First-principles data

ferroelectric LiTaO3 in R3c, holes by PBEsol on HSE06 bands+SOC → drift mobility at 300 K (a) 5.7 cm²/(V s), drift mobility at 300 K (c) 4.5 cm²/(V s)